Computed values

Hf4CuGa [I422], on the lattice of Ta4CuGa; PBEsol (remark: without LO-TO splitting); top zone-centre optical mode: 283 1/cm
MgZnO2 [Pmc21]; r2SCAN+D3(BJ)-ATM (remark: without LO-TO splitting); top zone-centre optical mode: 564 1/cm
NiCo2Ga3 [P4/mmm]; PET-OMat-S (machine-learned potential) (remark: without LO-TO splitting); top zone-centre optical mode: 234 1/cm
cubic Cs2CdFe(CN)6 [No. 225]; r2SCAN (remark: has imaginary modes; without LO-TO splitting); top zone-centre optical mode: 2195 1/cm
rhombohedral MoRu4Co [No. 146]; HSE06 (remark: without LO-TO splitting); top zone-centre optical mode: 238 1/cm
orthorhombic BaLa2MgO5 [No. 71]; r2SCAN (remark: without LO-TO splitting); top zone-centre optical mode: 698 1/cm
MgZnGe2P4 [I-4], on the lattice of MgCdGe2P4; r2SCAN (remark: without LO-TO splitting); top zone-centre optical mode: 373 1/cm
rhombohedral Ga2Al2BP5 [No. 160], (10-10) biaxial strain, ε∥ = +1.5%, ε⊥ = 0; PBEsol (remark: without LO-TO splitting); top zone-centre optical mode: 684 1/cm
monoclinic KNaNb2O6 (NKN) [No. 8]; MACE-MPA-0 (machine-learned potential) (remark: doubtful; without LO-TO splitting); top zone-centre optical mode: 852 1/cm
tetragonal TiVRu2Si4 [No. 123]; PBEsol (remark: without LO-TO splitting); top zone-centre optical mode: 380 1/cm
tetragonal Ca2CoOsO6 [No. 87]; r2SCAN (remark: without LO-TO splitting); top zone-centre optical mode: 728 1/cm
rhombohedral TlMgZnBO3Br2 [No. 146]; r2SCAN (remark: without LO-TO splitting); top zone-centre optical mode: 1266 1/cm
monoclinic W10AgAu [No. 12]; MACE-MPA-0 (machine-learned potential) (remark: without LO-TO splitting); top zone-centre optical mode: 158 1/cm
hexagonal SiSn [No. 186], under biaxial strain of -1% in the (0001) plane; PBEsol (remark: without LO-TO splitting); top zone-centre optical mode: 351 1/cm
tetragonal Rh4NiAu [No. 123]; HSE06 (remark: without LO-TO splitting); top zone-centre optical mode: 263 1/cm
tetragonal K3Na2AuO2Te [No. 115]; r2SCAN+D3(BJ)-ATM (remark: without LO-TO splitting); top zone-centre optical mode: 609 1/cm